Calculated properties

r2SCAN predicts that the Mg-Hf-Pd compound Mg2HfPd9 (P4/mmm) has an E_form of -0.6 eV/atom. perturbation theory (r2SCAN) gives Cd3HgSb3As2P3 (P2_1) (temperature: 600, bands: hse06, carriers: electrons, doping: 19) an electronic dielectric constant supplied to AMSET of 12.2. r2SCAN predicts that the scandium titanium arsenide Sc5TiAs6 (C2/m) has a bulk modulus B0 of 97 GPa. r2SCAN+U predicts that the lithium nickel chloride Li2NiCl4 (Cmmm) has a calculated energy gap of 3.4 eV.